MACE-MPA-0 (machine-learned potential) run on Ni4Cu5 (I4/mmm) finished: elastic stiffness coefficient c44 = 104.7 GPa, ν_H = 0.316, polycrystalline P-wave velocity = 5.156 km s⁻¹, polycrystalline transverse sound velocity = 2.674 km s⁻¹, elastic Debye temperature θ_D = 394.8 K
SevenNet-l3i5 (machine-learned potential) run on CsAgTe (P63/mmc) finished: elastic stiffness coefficient c44 = 7.03 GPa, ν_H = 0.266, polycrystalline P-wave velocity = 2.506 km s⁻¹, polycrystalline transverse sound velocity = 1.415 km s⁻¹, elastic Debye temperature θ_D = 138.6 K
CHGNet 0.3.0 (machine-learned potential) run on LiRhSi2O6 (R3) finished: elastic stiffness coefficient c44 = 78.38 GPa, ν_H = 0.297, polycrystalline P-wave velocity = 7.758 km s⁻¹, polycrystalline transverse sound velocity = 4.172 km s⁻¹, elastic Debye temperature θ_D = 676.6 K
MACE-MPA-0 (machine-learned potential) run on ZrCu2Sn (P6_3/mmc) finished: elastic stiffness coefficient c44 = 50.61 GPa, ν_H = 0.365, polycrystalline P-wave velocity = 4.662 km s⁻¹, polycrystalline transverse sound velocity = 2.152 km s⁻¹, elastic Debye temperature θ_D = 280.5 K
MACE-MPA-0 (machine-learned potential) run on W2RhCu (I4/mmm) finished: elastic stiffness coefficient c44 = 138.5 GPa, ν_H = 0.380
PET-OMAD-S (machine-learned potential) run on Y2CuSn (P4/mmm) finished: elastic stiffness coefficient c44 = 45.61 GPa, ν_H = 0.307, polycrystalline P-wave velocity = 4.051 km s⁻¹, polycrystalline transverse sound velocity = 2.139 km s⁻¹, elastic Debye temperature θ_D = 250.0 K
SevenNet-l3i5 (machine-learned potential) run on Ti2FeIr (P4/mmm) finished: elastic stiffness coefficient c44 = 51.77 GPa, ν_H = 0.387, polycrystalline P-wave velocity = 5.296 km s⁻¹, polycrystalline transverse sound velocity = 2.276 km s⁻¹, elastic Debye temperature θ_D = 317.1 K
PET-OMat-S (machine-learned potential) run on In3Ga2AlSb6 (P-4m2) finished: elastic stiffness coefficient c44 = 28.68 GPa, ν_H = 0.273, empirical-model Hv = 3.240 GPa, polycrystalline P-wave velocity = 3.645 km s⁻¹, polycrystalline transverse sound velocity = 2.037 km s⁻¹, elastic Debye temperature θ_D = 210.0 K
PET-OMat-S (machine-learned potential) run on ordered In2.5Al0.5N2As (P3m1) finished: elastic stiffness coefficient c44 = 24.59 GPa, ν_H = 0.366, empirical-model Hv = 3.715 GPa, polycrystalline P-wave velocity = 4.426 km s⁻¹, polycrystalline transverse sound velocity = 2.037 km s⁻¹, elastic Debye temperature θ_D = 256.8 K
DFT-PBEsol run on CsRbHgTe (F-43m) finished: elastic stiffness coefficient c44 = 10.66 GPa, 50th-percentile optical transition energy = 2.976 eV, ν_H = 0.282, polycrystalline P-wave velocity = 2.087 km s⁻¹, polycrystalline transverse sound velocity = 1.150 km s⁻¹, elastic Debye temperature θ_D = 111.1 K
EAM (force field) run on Ti3Cu2 (I4/mmm) finished: elastic stiffness coefficient c44 = 74.03 GPa, ν_H = 0.354, polycrystalline P-wave velocity = 5.123 km s⁻¹, polycrystalline transverse sound velocity = 2.432 km s⁻¹, elastic Debye temperature θ_D = 327.2 K; vs experimental value: Cu0.4Ti0.6 (alloy, amorphous): Debye temperature = 306 K (calorimetric, melt-spun ribbon, from low-temperature T^3 term, pulse calorimetry)
MACE-MPA-0 (machine-learned potential) run on VIr4Si5 (P3m1) finished: elastic stiffness coefficient c44 = 65.02 GPa, ν_H = 0.416
SevenNet-0 (machine-learned potential) run on Fe3Ni4Ga (P4/mmm) finished: elastic stiffness coefficient c44 = 67.34 GPa, ν_H = 0.375, polycrystalline P-wave velocity = 5.045 km s⁻¹, polycrystalline transverse sound velocity = 2.254 km s⁻¹, elastic Debye temperature θ_D = 334.8 K
SevenNet-l3i5 (machine-learned potential) run on Ag7Cu (I4/mmm) finished: elastic stiffness coefficient c44 = 32.88 GPa, ν_H = 0.389, polycrystalline P-wave velocity = 3.643 km s⁻¹, polycrystalline transverse sound velocity = 1.553 km s⁻¹, elastic Debye temperature θ_D = 201.8 K
MACE-MPA-0 (machine-learned potential) run on ordered Sc0.5In0.25Al0.25N (R3m) finished: elastic stiffness coefficient c44 = 100.2 GPa, ν_H = 0.255, polycrystalline P-wave velocity = 8.077 km s⁻¹, polycrystalline transverse sound velocity = 4.630 km s⁻¹, elastic Debye temperature θ_D = 685.2 K
DFT-PBEsol run on Ra2ZnWO6 (Fm-3m) finished: elastic stiffness coefficient c44 = 84.91 GPa, ν_H = 0.332, polycrystalline P-wave velocity = 4.608 km s⁻¹, polycrystalline transverse sound velocity = 2.309 km s⁻¹, elastic Debye temperature θ_D = 321.4 K
MACE-MPA-0 (machine-learned potential) run on SrCu3O4 (P4/mmm) finished: elastic stiffness coefficient c44 = 12.00 GPa, ν_H = 0.310
MACE-MPA-0 (machine-learned potential) run on Sn2Ge3C (P3m1) finished: elastic stiffness coefficient c44 = 21.30 GPa, ν_H = 0.336, empirical-model Hv = 3.451 GPa, polycrystalline P-wave velocity = 4.023 km s⁻¹, polycrystalline transverse sound velocity = 2.002 km s⁻¹, elastic Debye temperature θ_D = 236.3 K
DFT-PBEsol run on TiIrCuIn (F-43m), cell parameters taken from ZrIrCuIn finished: elastic stiffness coefficient c44 = 28.08 GPa, ν_H = 0.427, polycrystalline P-wave velocity = 3.660 km s⁻¹, polycrystalline transverse sound velocity = 1.302 km s⁻¹, elastic Debye temperature θ_D = 172.6 K
PET-OMAD-S (machine-learned potential) run on Sc3HgGa2 (P4/mmm) finished: elastic stiffness coefficient c44 = 65.09 GPa, ν_H = 0.320, polycrystalline P-wave velocity = 4.253 km s⁻¹, polycrystalline transverse sound velocity = 2.186 km s⁻¹, elastic Debye temperature θ_D = 273.0 K
PET-MAD-S 1.6 (machine-learned potential) run on HfAgZn4 (P4/mmm) finished: elastic stiffness coefficient c44 = 67.67 GPa, ν_H = 0.330, polycrystalline P-wave velocity = 3.866 km s⁻¹, polycrystalline transverse sound velocity = 1.946 km s⁻¹, elastic Debye temperature θ_D = 259.5 K
PET-OMat-S+D3(BJ) (machine-learned potential) run on K2ZrH6 (P-62m) finished: elastic stiffness coefficient c44 = 24.19 GPa, ν_H = 0.227, polycrystalline P-wave velocity = 5.363 km s⁻¹, polycrystalline transverse sound velocity = 3.188 km s⁻¹, elastic Debye temperature θ_D = 452.9 K
PET-OMat-S (machine-learned potential) run on Zr2PtNiSi2 (R3m) finished: elastic stiffness coefficient c44 = 79.40 GPa, ν_H = 0.263, polycrystalline P-wave velocity = 5.557 km s⁻¹, polycrystalline transverse sound velocity = 3.153 km s⁻¹, elastic Debye temperature θ_D = 400.1 K
PET-OMAD-S (machine-learned potential) run on ordered Ga0.2Al0.8N (I4/m) finished: elastic stiffness coefficient c44 = 274.0 GPa, ν_H = 0.195, polycrystalline P-wave velocity = 10.41 km s⁻¹, polycrystalline transverse sound velocity = 6.404 km s⁻¹, elastic Debye temperature θ_D = 1030 K
SevenNet-l3i5 (machine-learned potential) run on Na2GaBO4 (I-4) finished: elastic stiffness coefficient c44 = 72.43 GPa, ν_H = 0.294, polycrystalline P-wave velocity = 6.662 km s⁻¹, polycrystalline transverse sound velocity = 3.601 km s⁻¹, elastic Debye temperature θ_D = 538.1 K
DFT-PBEsol run on GaIn3N3As (P3m1) finished: elastic stiffness coefficient c44 = 16.65 GPa, ν_H = 0.377, polycrystalline P-wave velocity = 4.679 km s⁻¹, polycrystalline transverse sound velocity = 2.082 km s⁻¹, elastic Debye temperature θ_D = 272.3 K
PET-OMAD-S (machine-learned potential) run on In4Ga3P2As5 (R3m) finished: elastic stiffness coefficient c44 = 25.29 GPa, ν_H = 0.290, empirical-model Hv = 4.373 GPa, polycrystalline P-wave velocity = 4.333 km s⁻¹, polycrystalline transverse sound velocity = 2.354 km s⁻¹, elastic Debye temperature θ_D = 267.1 K
SevenNet-0 (machine-learned potential) run on Nb6WPd (I4/mmm) finished: elastic stiffness coefficient c44 = 10.23 GPa, ν_H = 0.461, polycrystalline P-wave velocity = 4.711 km s⁻¹, polycrystalline transverse sound velocity = 1.274 km s⁻¹, elastic Debye temperature θ_D = 166.3 K
PET-MAD-S 1.6+D3(BJ) (machine-learned potential) run on YAgS2 (P3m1) finished: elastic stiffness coefficient c44 = 6.54 GPa, ν_H = 0.381, polycrystalline P-wave velocity = 4.336 km s⁻¹, polycrystalline transverse sound velocity = 1.901 km s⁻¹, elastic Debye temperature θ_D = 224.8 K
MACE-MPA-0 (machine-learned potential) run on SrAg2GeP (I4mm) finished: elastic stiffness coefficient c44 = 33.67 GPa, ν_H = 0.288, polycrystalline P-wave velocity = 3.940 km s⁻¹, polycrystalline transverse sound velocity = 2.149 km s⁻¹, elastic Debye temperature θ_D = 258.0 K
MACE-MPA-0 (machine-learned potential) run on PtCo2Ni9 (P4/mmm), at 4 GPa finished: elastic stiffness coefficient c44 = 143.0 GPa, ν_H = 0.307, polycrystalline P-wave velocity = 6.131 km s⁻¹, polycrystalline transverse sound velocity = 3.236 km s⁻¹, elastic Debye temperature θ_D = 481.3 K
MACE-MPA-0 (machine-learned potential) run on Pt4PdNi5 (P4/mmm) finished: elastic stiffness coefficient c44 = 115.1 GPa, ν_H = 0.328, polycrystalline P-wave velocity = 4.707 km s⁻¹, polycrystalline transverse sound velocity = 2.383 km s⁻¹, elastic Debye temperature θ_D = 335.1 K